{"compound": "monoclinic Zn₂Mg₃Ba₂", "space_group": "C2/m, No. 12", "method": "r²SCAN", "V_zz(Ba) [×10²¹ V/m²]": -11.2, "electric field gradient asymmetry η at the barium nucleus": 0.91, "Ba NQCC (absolute value) [MHz]": 63.7, "highest zero-field quadrupole resonance frequency of the Ba nuclei [MHz]": 36.0, "V_zz(Zn) [×10²¹ V/m²]": 2.24, "electric field gradient asymmetry η at the zinc nucleus": 0.32}
{"compound": "tetragonal Sn₃Mn₄Ca₄Sb", "space_group": "P4mm, No. 99", "method": "r²SCAN", "magnetization M [μB per atom]": 0.00}
{"compound": "monoclinic CuNi", "space_group": "C2/m, No. 12", "method": "r²SCAN", "mean Bader atomic volume of nickel [Å³]": 11.1, "mean Bader atomic volume of copper [Å³]": 10.8}
{"compound": "Ba2IrZn3Sn4", "space_group": "P-4m2", "method": "r²SCAN", "number of electrons in occupied 5p states per Ba atom": 6.0, "E_F-referenced center of mass of the occupied Ba 5p partial DOS [eV]": -13.68, "number of electrons in occupied 5d states per Ir atom": 8.4, "E_F-referenced center of mass of the occupied Ir 5d partial DOS [eV]": -2.04, "number of electrons in occupied 3d states per Zn atom": 10, "E_F-referenced center of mass of the occupied Zn 3d partial DOS [eV]": -7.67}
{"compound": "melt-quenched amorphous Ge₁₅Sb₁₇Te₄₇S₂₁ (at.%)", "method": "r2SCAN+rVV10", "remark": "a learned potential made the glass", "optical dielectric constant": 12.7, "static dielectric constant": 30.5}
{"compound": "orthorhombic AlAuSe₂", "space_group": "Ibam, No. 72", "method": "r2SCAN+rVV10 and r2SCAN", "electron polaron coupling constant α": 0.240, "polaron binding energy for electrons [meV]": 10, "polaron-renormalized electron effective mass [mₑ]": 0.30, "α_h": 0.257, "hole-polaron binding energy E_b [meV]": 11, "polaron-renormalised hole mass [mₑ]": 0.32}
{"compound": "CaSn2S5", "space_group": "Pmmn", "system": "sheet, 2 layers", "method": "GW (G0W0 from PBEsol)", "computed energy band gap [eV]": 2.84}
{"compound": "orthorhombic WTiO₄ (001) surface", "space_group": "Cmcm, No. 63", "method": "r2SCAN+rVV10", "surface energy γ [J/m²]": 1.46}
{"compound": "rhombohedral V₂Sr₃S₈", "space_group": "R3̄m, No. 166", "method": "r²SCAN", "cell volume per atom [Å3/atom]": 24.4}
{"compound": "C40 Sn₂Hf", "method": "r²SCAN", "rms vibrational amplitude of hafnium in the c direction at 298 K [Å]": 0.074, "rms displacement of Hf perpendicular to c at 298 K [Å]": 0.074, "rms vibrational amplitude of tin in the c direction at 298 K [Å]": 0.076, "rms displacement of Sn perpendicular to c at 298 K [Å]": 0.082}
{"compound": "tetragonal Ge₉Sn", "space_group": "I4̄, No. 82", "system": "-0.8% (001) biaxial strain", "method": "optPBE-vdW", "electronic density of states near the Fermi level (within about 0.2 eV) [states/eV per atom]": 0.027, "ΔE vs. the undeformed cell [meV/atom]": 1.166, "average of the two in-plane principal stresses (tension taken as positive) [GPa]": -0.828}
{"compound": "rhombohedral Cr₃Mg₂YS₈", "space_group": "R3̄m, No. 166", "method": "r²SCAN", "computed energy band gap [eV]": 1.74}